* triclinic C$_{26}$H$_{30}$Co$_{2}$N$_{16}$O$_{6}$ (P-1, #2): r2SCAN+rVV10 stiffness matrix element C$_{11}$ 31.9 GPa, stiffness matrix element C$_{12}$ 14.5 GPa, stiffness matrix element C$_{13}$ 10.6 GPa, stiffness matrix element C$_{22}$ 43.8 GPa, stiffness matrix element C$_{23}$ 18.2 GPa, stiffness matrix element C$_{33}$ 22.1 GPa
* columbite-type zinc metavanadate, Cl$_{O}$, defect on 8d at 0.08, 0.12, 0.6, under the growth conditions where it forms most easily: r2SCAN with HSE06 band edges defect formation energy at the valence band maximum (q = +1) -0.29 eV, defect formation energy at the valence band maximum (q = 0) 2.12 eV
* orthorhombic ordered Ga$_{0.8}$Al$_{0.2}$Sb (Imm2, #44), [001], [010] shear strain component = +2.25%: PBEsol lowest zone-center optical phonon frequency (negative if imaginary) 45.89 1/cm
* LuSi3O (P-3m1): HSE06 calculated min. direct gap 2.02 eV
* Na3SiO3(OH)·H2O (P21/c): r2SCAN electric field gradient V$_{zz}$ at Si 3.17 ×10²¹ V/m², quadrupole asymmetry parameter for silicon 0.49
* Nb4V2C3 (P31m): optB88-vdW ΔE$_{f}$ -0.50 eV per atom
* cubic Ba$_{2}$PaIrS$_{6}$ (Fm-3m, #225): r2SCAN hull distance 52 meV/atom, atomization energy per atom 5.28 eV per atom, ρ$_{calc}$ 6.13 g cm⁻³, energy of formation including the spin-orbit interaction -1.764 eV per atom
* orthorhombic CaAl$_{4}$S$_{7}$ (Pmn2$_{1}$, #31), Al$_{S}$, 4b position, fractional coordinates 0.24, 0.82, 0.35, optimal growth conditions for forming the defect: r2SCAN with HSE06 band edges (remark: further charges may be stable) midgap formation energy 2.43 eV
* MnGa (001) [P4/mmm]/CaSnO$_{3}$ (010) [Pnma]: r2SCAN+rVV10 (remark: this method failed a lab check: work of separation) W$_{sep}$ 2.51 J/m²
* cubic Rb$_{2}$LiFeF$_{6}$ (Fm-3m, #225): r2SCAN+U magnetic moment 0.00 μB per atom
* antifluorite sodium monoxide, (331) face: r2SCAN surface energy σ 0.59 J/m²
* orthorhombic Sr$_{3}$MgZn (Cmcm, #63): r2SCAN volume per atom 37.5 Å³ per atom
* tetragonal Ba$_{2}$Sc$_{2}$P$_{2}$O (I4/mmm, #139): r2SCAN+rVV10 shear modulus 24.7 GPa, modulus of elasticity 60.3 GPa, Poisson's ratio (μ) 0.22, ρ$_{calc}$ 3.93 g cm⁻³, K 26.1 GPa, A^U 4.7
* cubic calcium difluoride (Fm-3m, #225), V$_{Ca}$–V$_{Ca}$ center: HSE06 (remark: the host may rearrange around v_Ca–v_Ca(-2)) total magnetisation (charge state -2) 0 Bohr magnetons
* orthorhombic CoNiAgCu (Pmm2, #25): r2SCAN volume per atom 12.7 Å³ per atom
* orthorhombic YPt$_{2}$Zn$_{3}$ (Immm, #71): r2SCAN number of electrons in occupied 4d states per Y atom 2.3, barycentre of the filled part of the Y 4d band referenced to the Fermi energy -3.05 eV, number of electrons in occupied 5d states per Pt atom 9.3, barycentre of the filled part of the Pt 5d band referenced to the Fermi energy -3.44 eV, number of electrons in occupied 3d states per Zn atom 10, barycentre of the filled part of the Zn 3d band referenced to the Fermi energy -7.39 eV
* Nd2Tl (P63/mmc): r2SCAN Nd 5d PDOS at E$_{F}$ (states/eV/Nd atom) 0.97, Tl 6s PDOS at E$_{F}$ (states/eV/Tl atom) 0.014, Tl 6p PDOS at E$_{F}$ (states/eV/Tl atom) 0.39
* orthorhombic Co$_{3}$Pt$_{5}$ (Pmm2, #25): EAM (force field) arithmetic mean of the Voigt and Reuss shear moduli 40.37 GPa, Young's modulus (Voigt–Reuss–Hill average) 113.6 GPa, ν$_{VRH}$ 0.407, longitudinal sound speed in the polycrystalline material 3.818 km s⁻¹, polycrystalline shear wave velocity 1.513 km s⁻¹, Debye temperature from elastic constants 214.0 K
* monoclinic Ga$_{2}$Ge$_{2}$O$_{7}$ (C2/c, #15): HSE06 magnetic moment 0.00 μB per atom
* orthorhombic Co$_{6}$ZnGa$_{5}$ (Cmmm, #65): r2SCAN magnetic moment 0.00 μB per atom
* Mo$_{5}$Si$_{3}$ (110) [I4/mcm]/Cu$_{2}$CdSiTe$_{4}$ (110) [I-42m]: r2SCAN+rVV10 shortest interatomic distance across the interface 2.31 angstrom, interfacial dipole -0.313 eV
* β-Ga2O3 (C2/m), Mg on Ga's site next to a vacancy of O: r2SCAN metastable (1+/0) donor level above the valence band 2.45 eV, metastable (0/1-) acceptor level above the valence band 1.70 eV
* SrPd5Te2 (Immm): r2SCAN bulk modulus B 97 GPa
* tetragonal KScSe$_{4}$ (P4/nbm, #125): r2SCAN+rVV10 shortest Se–Se distance 2.40 angstrom, distance between the nearest scandium and selenium atoms 2.84 angstrom, distance between the nearest potassium and selenium atoms 3.36 angstrom